We ran r²SCAN+rVV10 on a-Ge$_{30}$Te$_{20}$Se$_{50}$ (remark: a learned potential made the glass) and found that its lattice vibrational entropy at 300 K is 5.03 k_B per atom and its phonon zero-point energy is 26.3 meV atom⁻¹.
We ran r²SCAN+rVV10 on Bi$_{6}$PtPd (R-3) and found that its E_above_hull is 82 meV atom⁻¹, its cohesive energy per atom is 3.33 eV atom⁻¹, its density of states at the Fermi level is 0.50 per eV per atom, its unenhanced Sommerfeld coefficient γ is 9.44 mJ/(mol K²), its calculated density is 11.77 g/cc and its spin-orbit-corrected formation energy per atom is -0.062 eV atom⁻¹.
When hexagonal antiperovskite Ba$_{3}$SbN is calculated with r²SCAN, harmonic, at constant volume, the lattice specific heat at 298 K in the harmonic approximation (r2SCAN) is 119.0 J/(mol K).
When Ga$_{3}$Os (P4$_{2}$/mnm) is calculated with r²SCAN, the phonon entropy at 50 K is 13.6 J/(mol K), the phonon entropy at 100 K is 46.4 J/(mol K), the phonon entropy at 200 K is 100.0 J/(mol K), the phonon entropy at 298 K is 136.4 J/(mol K), the phonon entropy at 600 K is 203.6 J/(mol K) and the phonon entropy at 1000 K is 254.0 J/(mol K).